Compound, Symmetry, System, Theory, Result, observed
tetragonal magnesium iridium silicide (MgIr₂Si₂), I4/mmm, -, r²SCAN, E_hull 87 meV per atom; atomisation energy per atom 5.72 eV atom⁻¹; electronic density of states at the Fermi level N(EF) 0.36 per eV per atom; unrenormalized Sommerfeld coefficient γ0 4.20 mJ/(mol K²); density 9.92 g/cm3; spin-orbit-corrected formation energy per atom -0.643 eV atom⁻¹, -
tetragonal Zr-Mn-Rh compound Zr₄Mn₃Rh, P4/mmm, -, PBEsol+DMFT, coefficient of the T-linear term in the electronic heat capacity 59.096 mJ/(mol K²), -
tetragonal Mn-Pd-Pt compound Mn₂PdPt, I4/mmm, -, r²SCAN, E_hull 0.0 meV per atom; atomisation energy per atom 4.72 eV atom⁻¹; electronic density of states at the Fermi level N(EF) 0.10 per eV per atom; unrenormalized Sommerfeld coefficient γ0 0.96 mJ/(mol K²); density 11.63 g/cm3; spin-orbit-corrected formation energy per atom -0.649 eV atom⁻¹, -
orthorhombic Mg-Ru-Zn compound Mg₂RuZn, Imm2, -, PBEsol+DMFT, coefficient of the T-linear term in the electronic heat capacity 5.068 mJ/(mol K²), -
TbNiSb2, P4/nmm, -, PBEsol+DMFT, coefficient of the T-linear term in the electronic heat capacity 6.864 mJ/(mol K²), -
rhombohedral lanthanum cerium yttrium nitride (La₄Ce₃YN₈), R3̄m, -, r²SCAN, isochoric heat capacity CV at T = 50 K 82 J/(mol K); isochoric heat capacity CV at T = 100 K 210 J/(mol K); isochoric heat capacity CV at T = 200 K 326 J/(mol K); isochoric heat capacity CV at T = 298 K 363 J/(mol K); isochoric heat capacity CV at T = 600 K 389 J/(mol K); isochoric heat capacity CV at T = 1000 K 395 J/(mol K), -
rhombohedral strontium titanium oxide (Sr₂Ti₇O₁₆), R3̄, -, r²SCAN, S_vib(50 K) 18 J/(mol K); S_vib(100 K) 82 J/(mol K); S_vib(200 K) 260 J/(mol K); S_vib(298 K) 425 J/(mol K); S_vib(600 K) 795 J/(mol K); S_vib(1000 K) 1098 J/(mol K), -
orthorhombic V-Fe-Rh compound VFe₂Rh₅, Pbam, -, r²SCAN, E_hull 90 meV per atom; atomisation energy per atom 5.39 eV atom⁻¹; electronic density of states at the Fermi level N(EF) 0.46 per eV per atom; unrenormalized Sommerfeld coefficient γ0 8.64 mJ/(mol K²); density 10.34 g/cm3, -
tetragonal hafnium manganese antimonide (Hf₅MnSb₂), I4/mcm, -, PBEsol+DMFT, coefficient of the T-linear term in the electronic heat capacity 23.024 mJ/(mol K²), -
Bi2ZnO4, C2/m, -, r2SCAN+rVV10, S_vib(50 K) 28.7 J/(mol K); S_vib(100 K) 70.0 J/(mol K); S_vib(200 K) 140.0 J/(mol K); S_vib(298 K) 195.3 J/(mol K); S_vib(600 K) 306.6 J/(mol K); S_vib(1000 K) 392.7 J/(mol K), -
orthorhombic terbium manganite (TbMnO₃), Pnma, -, r2SCAN+U, isochoric heat capacity CV at T = 50 K 14.5 J/(mol K); isochoric heat capacity CV at T = 100 K 39.0 J/(mol K); isochoric heat capacity CV at T = 200 K 78.5 J/(mol K); isochoric heat capacity CV at T = 298 K 98.5 J/(mol K); isochoric heat capacity CV at T = 600 K 117.0 J/(mol K); isochoric heat capacity CV at T = 1000 K 122.0 J/(mol K), -
orthorhombic iridium osmium telluride (IrOs₂Te₆), Pnma, element: Te, "a learned potential, harmonic, at constant volume, without any electrons' part, on a structure that the potential relaxed and DFT didn't", harmonic phonon heat capacity at 298 K calculated with a machine-learned potential 213.3 J/(mol K), -
orthorhombic ordered Ba₁.₅Sr₀.₅Sn, Ibam, -, r²SCAN, S_vib(50 K) 38.7 J/(mol K); S_vib(100 K) 80.4 J/(mol K); S_vib(200 K) 129.3 J/(mol K); S_vib(298 K) 158.4 J/(mol K); S_vib(600 K) 210.6 J/(mol K); S_vib(1000 K) 248.7 J/(mol K), -
Sc2Rh5CuB2, P4/mbm, -, r²SCAN, E_hull 0.0 meV per atom; atomisation energy per atom 5.93 eV atom⁻¹; electronic density of states at the Fermi level N(EF) 0.50 per eV per atom; unrenormalized Sommerfeld coefficient γ0 11.9 mJ/(mol K²); density 8.84 g/cm3, -
trigonal niobium tungsten zirconium sulfide (NbWZr₂S₈), P3m1, -, PBEsol+DMFT, coefficient of the T-linear term in the electronic heat capacity 8.11 mJ/(mol K²), -
MgTi4S8, R-3m, -, r²SCAN, E_hull 12 meV per atom; atomisation energy per atom 4.96 eV atom⁻¹; electronic density of states at the Fermi level N(EF) 0.41 per eV per atom; unrenormalized Sommerfeld coefficient γ0 12.6 mJ/(mol K²); density 3.13 g/cm3, -
L21 Mn₂TiSi, -, "double counting: fixed, bands: pbesol, kelvin: 600", PBEsol+DMFT at 600 K with a fixed double counting, magnetic-ion contribution to the states at the poorer edge of the DMFT gap (0 if there is no gap or a wide band sets it) 0.00 %; electronic heat capacity coefficient by DMFT 26.4 mJ/(mol K²), -
orthorhombic Y-Zn-Al compound YZn₂Al, Cmcm, -, r²SCAN, E_hull 59 meV per atom; atomisation energy per atom 3.07 eV atom⁻¹; electronic density of states at the Fermi level N(EF) 0.48 per eV per atom; unrenormalized Sommerfeld coefficient γ0 4.52 mJ/(mol K²); density 5.31 g/cm3, -
LaRhP, I41md, -, r²SCAN, E_hull 0.0 meV per atom; atomisation energy per atom 5.65 eV atom⁻¹; electronic density of states at the Fermi level N(EF) 0.50 per eV per atom; unrenormalized Sommerfeld coefficient γ0 3.54 mJ/(mol K²); density 7.35 g/cm3, -
hcp metallic rhodium (Rh), P6₃/mmc, -, PET-OMAD-S (machine-learned potential), min. optical phonon freq. at Γ (imag. as negative) 158.4 1/cm; average linear thermal expansion coefficient at 300 K 8.613 10⁻⁶/K; linear thermal expansion coefficient perpendicular to the c axis at 300 K 4.133 10⁻⁶/K; CTE ∥ c at 300 K 17.57 10⁻⁶/K; Grüneisen constant γ at 300 K 2.680; Cp at 300 K 23.97 J/(mol K), "Rh (Fm-3m): linear thermal expansion coefficient = 8.28 10⁻⁶/K (cold worked), Grüneisen parameter = 2.26 (at normal volume (V/V0 = 1)); Rh (fcc (A1), Fm-3m): linear thermal expansion coefficient = 8.5 10⁻⁶/K (273 to 373 K); Rh (phase not stated): heat capacity = 25 J/(mol K) (mean value, about room temperature to 100 C)"
monoclinic indium titanium oxide (In₂Ti₂O₇), C2/m, -, r²SCAN, S_vib(50 K) 14 J/(mol K); S_vib(100 K) 55 J/(mol K); S_vib(200 K) 143 J/(mol K); S_vib(298 K) 219 J/(mol K); S_vib(600 K) 382 J/(mol K); S_vib(1000 K) 515 J/(mol K), -
orthorhombic Y-Co-In compound Y₅Co₂In₄, Pbam, -, r²SCAN, E_hull 24 meV per atom; atomisation energy per atom 4.08 eV atom⁻¹; electronic density of states at the Fermi level N(EF) 0.52 per eV per atom; unrenormalized Sommerfeld coefficient γ0 13.4 mJ/(mol K²); density 6.55 g/cm3, -
Ba2CaB6O12, R-3, -, r²SCAN, S_vib(50 K) 34 J/(mol K); S_vib(100 K) 109 J/(mol K); S_vib(200 K) 246 J/(mol K); S_vib(298 K) 359 J/(mol K); S_vib(600 K) 620 J/(mol K); S_vib(1000 K) 853 J/(mol K), -
monoclinic Y-Fe-Ni compound Y₃Fe₂Ni₄, C2/m, -, r²SCAN, E_hull 42 meV per atom; atomisation energy per atom 4.73 eV atom⁻¹; electronic density of states at the Fermi level N(EF) 0.66 per eV per atom; unrenormalized Sommerfeld coefficient γ0 14.04 mJ/(mol K²); density 6.51 g/cm3, -